{"compound": "cubic platinum diantimonide (PtSb2)", "space_group": "Fm-3m, cubic", "method": "r²SCAN", "frequency of the lowest Γ-point optical mode (negative values denote imaginary frequencies) [cm^-1]": 105.1}
{"compound": "tetragonal Cu4S3O", "space_group": "I-42m, tetragonal", "method": "r²SCAN", "frequency of the lowest Γ-point optical mode (negative values denote imaginary frequencies) [cm^-1]": 100.0}
{"compound": "delta-AuSn", "space_group": "P63/mmc, hexagonal", "system": "-0.5% [0001] uniaxial strain", "method": "HSE06", "frequency of the lowest Γ-point optical mode (negative values denote imaginary frequencies) [cm^-1]": 51.81}
{"compound": "orthorhombic Si2CSn", "space_group": "Fmm2, orthorhombic", "system": "+1.5% biaxial strain parallel to (010)", "method": "PET-OMAD-S (machine-learned potential)", "frequency of the lowest Γ-point optical mode (negative values denote imaginary frequencies) [cm^-1]": 143.8}